{"formula": "CaMn3Ga4O12", "sg": "Im-3", "xc": "r2SCAN+U", "logarithmic volume derivative of the magnetic moment": 0.44, "bulk modulus −V(∂P/∂V) [GPa]": 205}
{"formula": "trigonal yttrium titanium nitride Y₃Ti₂N₄", "sg": "P3̄m1, #164", "xc": "r2SCAN, from the optical spectrum", "intraband plasma energy ħω_p [eV]": 2.72}
{"formula": "tetragonal WTa₂Al intermetallic", "sg": "P4₂/mmc, #131", "xc": "EAM (force field)", "cell volume per atom [Å^3/atom]": 17.9}
{"formula": "chalcopyrite BeSiAs₂", "xc": "r²SCAN", "frequency of the highest polar LO mode [cm-1]": 543}
{"formula": "triclinic silver aluminum fluoride Ag₃AlF₈", "sg": "P1, #1", "xc": "r²SCAN", "logarithmic volume derivative of the magnetic moment": 0.21, "bulk modulus −V(∂P/∂V) [GPa]": 33.6}
{"formula": "Cr3Sn2Se8", "sg": "C2/m", "case": "at 300 K", "xc": "r²SCAN", "remark": "metallic, and in good metals electrons carry most of the heat; the lattice part leaves out scattering by electrons, so may be too high", "lattice heat conductivity [W m⁻¹ K⁻¹]": 2.2, "kL (no isotope scattering) [W m⁻¹ K⁻¹]": 2.2, "lattice thermal conductivity including grain-boundary scattering (100 nm grains) [W m⁻¹ K⁻¹]": 1.5, "lattice thermal diffusivity [mm²/s]": 1.3, "CV per unit volume [MJ/(m³ K)]": 1.66, "anharmonic phonon line width in % of frequency (heat-capacity-weighted average)": 2.0}
{"formula": "Rh8Zn5B4", "sg": "Cmmm", "xc": "r2SCAN+SOC", "remark": "The undoped crystal's own electrons and holes change the coefficient by 10 μV/K or more up to 10²¹ per cm³ at 300 K, up to 10²¹ at 600 K and up to 10²¹ at 900 K, and the second set's often at heavier doping and lower temperature too. Those values hang on the overlap, and on giving electrons and holes the same relaxation time. r2SCAN can close a real gap", "Seebeck coefficient S of the undoped material at 300 K [μV K⁻¹]": 3, "Seebeck coefficient S of the undoped material at 600 K [μV K⁻¹]": 7, "Seebeck coefficient S of the undoped material at 900 K [μV K⁻¹]": 9}
{"formula": "monoclinic Na₄CdFe₂SnO₈", "sg": "C2/m, #12", "xc": "r²SCAN", "cell volume per atom [Å^3/atom]": 11.5}